Simulation summary

With HSE06, we obtain for MnRu3Ga4 in P4/mmm (remark: another spin order may be lower) a total magnetic moment of 4.25 μB/formula unit.
Calculations on KCr2F7 in Cmmm with PBEsol (remark: not the ground state) yield a total magnetic moment of 6.0 μB/formula unit.
Calculations on ZnIrF6 in R-3 with LDA yield a total magnetic moment of 1.00 μB/formula unit.
Calculations on MnSc2HfSe6 in P-31m with r2SCAN+rVV10 yield a total magnetic moment of 0.00 μB/formula unit.
Calculations on Mn2Ti3W(PO4)6 in R3 with r2SCAN+U yield a total magnetic moment of 4.00 μB/formula unit.
Calculations on CaMg2Be2Mo2N6 in P-3m1 with r2SCAN yield a total magnetic moment of 0.00 μB/formula unit.
Calculations on breathing pyrochlore CuGaCr4S8 with PBE (remark: other calculations of this phase find no net moment) yield a total magnetic moment of 11.90 μB/formula unit.
With HSE06, we obtain for HfCrN2 in P-6m2 (remark: another spin order may be lower) a total magnetic moment of 2.10 μB/formula unit.
With HSE06, we obtain for LiYSiO4 in I-4 a total magnetic moment of 0.00 μB/formula unit.
With r2SCAN, we obtain for Ag3F4 in P21/c (remark: the magnetic order is undecided) a total magnetic moment of 1.00 μB/formula unit.
With r2SCAN, we obtain for RbPdH2F8 in P-1 a total magnetic moment of 1.00 μB/formula unit.
With r2SCAN, we obtain for Ti3Si4 in Cmcm a total magnetic moment of 0.00 μB/formula unit.
Calculations on MoCoNi2Al2 in I4/mmm with LDA yield a total magnetic moment of 0.00 μB/formula unit.
With LDA, we obtain for Ti2MnSe3S3 in Cm (remark: another spin order may be lower) a total magnetic moment of 2.84 μB/formula unit.
Calculations on NiFeSb2O8 in Cmmm with LDA (remark: another spin order may be lower) yield a total magnetic moment of 4.20 μB/formula unit.
Calculations on Na4MgGe in P4/nmm with r2SCAN yield a total magnetic moment of 0.00 μB/formula unit.